Calculated properties

RbSc2F7 [Cmmm, No. 65] / r2SCAN / density 3.58 g/cm3 / energy above the convex hull of competing phases -10 meV per atom / atomization energy per atom 5.56 eV/atom
BaAuGe [P63/mmc, No. 194] / r2SCAN / density 7.98 g/cm3 / energy above the convex hull of competing phases 35 meV per atom / atomization energy per atom 3.84 eV/atom / density of states at the Fermi energy 0.77 per eV per atom
Th3P4-type La3Se4 / PBE / density 6.46 g/cm3 / energy above the convex hull of competing phases 11 meV per atom / atomization energy per atom 5.33 eV/atom / density of states at the Fermi energy 1.02 per eV per atom
iron dioxide [Pa-3, No. 205] / r2SCAN+U / density 5.03 g/cm3 / energy above the convex hull of competing phases 333 meV per atom / density of states at the Fermi energy 0.02 per eV per atom
FeRh3 [I4/mmm, No. 139] / r2SCAN / density 11.25 g/cm3 / energy above the convex hull of competing phases 27 meV per atom / atomization energy per atom 5.34 eV/atom / density of states at the Fermi energy 0.72 per eV per atom
Cs2SnGeBr6 [Cm, No. 8] / r2SCAN+rVV10 / density 4.22 g/cm3 / energy above the convex hull of competing phases 21 meV per atom / atomization energy per atom 3.09 eV/atom
NaBi(IO3)4 [Cc] / r2SCAN+rVV10 / density 5.62 g/cm3 / energy above the convex hull of competing phases 0 meV per atom / atomization energy per atom 3.13 eV/atom
Eu7Mn2S10 [R-3m, No. 166] / PBE / density 5.15 g/cm3 / energy above the convex hull of competing phases 63 meV per atom / atomization energy per atom 4.45 eV/atom / density of states at the Fermi energy 0.86 per eV per atom
Bi2Cu7S7 [R3m, No. 160] / r2SCAN / density 6.08 g/cm3 / energy above the convex hull of competing phases 48 meV per atom / atomization energy per atom 3.54 eV/atom / density of states at the Fermi energy 0.26 per eV per atom
Fe3IrP2 [Pmc21, No. 26] / r2SCAN / density 10.14 g/cm3 / energy above the convex hull of competing phases 129 meV per atom / atomization energy per atom 4.95 eV/atom / density of states at the Fermi energy 0.21 per eV per atom
β-silver orthovanadate / r2SCAN / density 6.00 g/cm3 / energy above the convex hull of competing phases 37 meV per atom / atomization energy per atom 4.31 eV/atom
CsTaTe3 [P63/mmc, No. 194] / r2SCAN+rVV10 / density 6.50 g/cm3 / atomization energy per atom 4.07 eV/atom / density of states at the Fermi energy 0.36 per eV per atom